Computed values

[DFT-PBEsol] Al2 B2 Ga1 In1 Sb6 [Cm]: empirical Vickers hardness estimate = 4.717 GPa, speed of sound (longitudinal, polycrystalline) = 4.365 km/s, polycrystalline shear wave velocity = 2.436 km/s, θD from the mean sound velocity = 272.4 K